Crystal & Space group & Theory & Result \\
\hline
Sn2Ru2CeLa & Cm, #8 & r²SCAN & n(Sn 5p) per atom summed over filled states 2.7; centroid of the occupied Sn 5p PDOS (EF = 0) -2.74 eV \\
PtDyGe & Pnma, #62 & r²SCAN & n(Ge 4p) per atom summed over filled states 3.0; centroid of the occupied Ge 4p PDOS (EF = 0) -3.32 eV \\
Zr3Ni2Ga4 & C2/m & r²SCAN & n(Zr 4d) per atom summed over filled states 3.0; centroid of the occupied Zr 4d PDOS (EF = 0) -2.02 eV; n(Ni 3d) per atom summed over filled states 8.8; centroid of the occupied Ni 3d PDOS (EF = 0) -2.16 eV; n(Ga 4s) per atom summed over filled states 1.1; centroid of the occupied Ga 4s PDOS (EF = 0) -6.87 eV \\
ZnAgBaGe2 & I-4m2, #119 & r²SCAN & n(Ge 4s) per atom summed over filled states 1.6; centroid of the occupied Ge 4s PDOS (EF = 0) -8.43 eV; n(Ge 4p) per atom summed over filled states 3.6; centroid of the occupied Ge 4p PDOS (EF = 0) -2.56 eV \\
AlZn2PdSc4 & R-3m, #166 & r²SCAN & n(Al 3p) per atom summed over filled states 2.9; centroid of the occupied Al 3p PDOS (EF = 0) -2.35 eV \\
PuAgF5 & C2/c, #15 & r2SCAN+U & n(F 2p) per atom summed over filled states 5.5; occupied F 2p band center relative to the valence band maximum -3.85 eV \\
Ba3Sb4 & Fdd2, #43 & r2SCAN+rVV10 & n(Ba 5p) per atom summed over filled states 6.0; occupied Ba 5p band center relative to the valence band maximum -13.38 eV; n(Sb 5s) per atom summed over filled states 1.8; occupied Sb 5s band center relative to the valence band maximum -8.46 eV; n(Sb 5p) per atom summed over filled states 4.2; occupied Sb 5p band center relative to the valence band maximum -1.64 eV \\
Al2GaBa2 & C2/m, #12 & r²SCAN & n(Ba 5p) per atom summed over filled states 6.0; centroid of the occupied Ba 5p PDOS (EF = 0) -13.88 eV; n(Ga 4s) per atom summed over filled states 1.2; centroid of the occupied Ga 4s PDOS (EF = 0) -6.24 eV; n(Ga 4p) per atom summed over filled states 2.8; centroid of the occupied Ga 4p PDOS (EF = 0) -1.81 eV \\
La2Pt5Al3 & Ibam & r²SCAN & n(Al 3p) per atom summed over filled states 2.0; centroid of the occupied Al 3p PDOS (EF = 0) -3.55 eV \\
(H3O)Cl·5H2O & Pbcm, #57 & r2SCAN+rVV10 & n(O 2p) per atom summed over filled states 5.0; occupied O 2p band center relative to the valence band maximum -3.49 eV; n(H 1s) per atom summed over filled states 0.4; occupied H 1s band center relative to the valence band maximum -6.43 eV; n(Cl 3p) per atom summed over filled states 5.6; occupied Cl 3p band center relative to the valence band maximum -0.30 eV \\
SrCuScTeSe2 & Cmcm & r2SCAN+rVV10 & n(Cu 3d) per atom summed over filled states 9.8; occupied Cu 3d band center relative to the valence band maximum -2.62 eV; n(Sc 3d) per atom summed over filled states 1.7; n(Te 5s) per atom summed over filled states 1.8; occupied Te 5s band center relative to the valence band maximum -11.61 eV; n(Te 5p) per atom summed over filled states 4.9 \\
AgSrSi & I-4m2, #119 & r²SCAN & n(Ag 4d) per atom summed over filled states 9.8; centroid of the occupied Ag 4d PDOS (EF = 0) -5.22 eV; n(Si 3p) per atom summed over filled states 3.5; centroid of the occupied Si 3p PDOS (EF = 0) -2.43 eV \\